Task: estimate the r²SCAN+rVV10 result for NaTl4O2I (C2/c).
Answer: unit-cell volume 845.4 Å³, number of formula units Z 4 and volume per atom 26.42 Å³

Task: estimate the r2SCAN result for SrNb3Cl3F6 (C2/m).
Answer: conventional cell volume 988.0 Å³, number of formula units Z 4 and volume per atom 19.00 Å³

Task: estimate the PET-OMat-S (machine-learned potential) result for MoRu2Co (Pmm2).
Answer: conventional cell volume (Z = 2) 107.2 Å³

Task: estimate the r2SCAN result for La4Zn2O (I4/mmm).
Answer: unit cell volume (14 atoms) 377.4 Å³

Task: estimate the r²SCAN+rVV10 result for RbVPS5 (C2/m).
Answer: unit cell volume (Z = 8) 1576 Å³

Q: What does r²SCAN+rVV10 give for Sc3IrS6 (Fdd2)?
A: The conventional cell volume is 1589 Å³ and the number of formula units Z is 8.

Q: What does r²SCAN+rVV10 give for Ca2Au17 (R-3m)?
A: The unit cell volume (hexagonal axes, 57 atoms) is 1098 Å³.

Q: What does HSE06 give for Cs2Al2As2S (C2/m)?
A: The unit cell volume (Z = 2) is 416.8 Å³.

Q: What does PBEsol give for Fe2Sb3 (R-3c)?
A: The cell volume (hexagonal axes, 30 atoms) is 562.5 Å³.

Task: estimate the r2SCAN result for Zr8O3N (C2/m).
Answer: volume of the conventional unit cell 388.1 Å³, number of formula units Z 2 and volume per atom 16.17 Å³

Q: What does PBEsol give for Pb4SSeTe2 (P2/m)?
A: The volume of the conventional unit cell (8 atoms) is 240.6 Å³ and the volume per atom is 30.08 Å³.

Task: estimate the PBE result for CdHgBe3Se5 (Imm2).
Answer: cell volume V (Z = 2) 436.4 Å³